{"formula": "Pt2CuBe", "sg": "Fm-3m", "xc": "PBEsol", "total spin moment [μB per formula unit]": 0.00}
{"formula": "Ba₂TiVO₆", "sg": "P4/mmm", "xc": "rSCAN", "remark": "other calculations of this phase find no net moment", "total magnetic moment [μB/formula unit]": 1.0}
{"formula": "BiFeO3", "sg": "R3m", "xc": "PBE", "remark": "other calculations of this phase find no net moment", "magnetic moment [μB per formula unit]": 3.37}
{"formula": "VPt2S6", "sg": "C2/m", "xc": "HSE06+D3(BJ)", "remark": "another spin order may be lower", "net magnetisation [μB per formula unit]": 1.02}
{"formula": "AgGaSnS₄", "sg": "I-4", "xc": "r2SCAN+rVV10", "net moment per formula unit [μB]": 0.00}
{"formula": "Ag₂NiGeS₄", "sg": "I-4", "xc": "PBEsol+SOC", "remark": "another spin order may be lower", "net magnetic moment [μB per formula unit]": 1.81}
{"formula": "La4FeAl3O12", "sg": "R-3c", "xc": "r2SCAN+U", "total magnetic moment [μB/formula unit]": 0.00}
{"formula": "Cr4ZrN5", "sg": "I4/m", "xc": "PBEsol", "total magnetic moment per formula unit [μB]": 0.00}
{"formula": "TiNi₄Pt₃", "sg": "I4/mmm", "xc": "r2SCAN", "total spin moment per formula unit [μB]": 0.78}
{"formula": "Li₂MgZrO₄", "sg": "P2/c", "xc": "r2SCAN+rVV10", "total magnetic moment per formula unit [μB]": 0.00}
{"formula": "LiY₂O₂N", "sg": "R3m", "xc": "r2SCAN+rVV10", "magnetic moment per formula unit [μB]": 0.00}
{"formula": "La3Pd4Ge4", "sg": "Immm", "xc": "r2SCAN", "total spin moment per formula unit [μB]": 0.00}
{"formula": "CeCuGe", "sg": "P6₃/mmc", "xc": "GAM", "remark": "doubtful: it relaxed to a cell whose proportions differ from the given one's by over 8%", "total spin moment [μB per formula unit]": 1.02}
{"formula": "orthorhombic CrB", "xc": "LDA", "magnetic moment [μB per formula unit]": 0.00}
{"formula": "MnP-type PdGe", "sg": "Pnma", "xc": "r2SCAN", "magnetic moment [μB per formula unit]": 0.00}
{"formula": "Heusler Co₂FeSn", "xc": "SCAN", "magnetic moment [μB per formula unit]": 5.99}
{"formula": "Ag₂SiTe₃", "sg": "Imm2", "xc": "HSE06", "net magnetisation [μB per formula unit]": 0.00}
{"formula": "CsInMo2O8", "sg": "P-3", "xc": "r2SCAN", "magnetic moment per formula unit [μB]": 0.00}
{"formula": "Pu₄MnFe₃Si₄", "sg": "P-42m", "xc": "r2SCAN", "net magnetic moment [μB/formula unit]": 31.49}
{"formula": "KVS₂", "sg": "Pna2₁", "xc": "r2SCAN", "net magnetic moment [μB/formula unit]": 2.0}
{"formula": "K₂PtF₆", "sg": "P-3m1", "xc": "r2SCAN", "total magnetic moment [μB per formula unit]": 0.00}
{"formula": "TiMn₂ Laves phase", "xc": "optB86b-vdW", "magnetic moment [μB per formula unit]": 0.00}
{"formula": "BaAu₂Zn₂", "sg": "P4/nmm", "xc": "r2SCAN+rVV10", "total magnetic moment per formula unit [μB]": 0.00}
{"formula": "Co₂WCl₇", "sg": "Pmc2₁", "xc": "r2SCAN+U", "magnetic moment per formula unit [μB]": 0.00}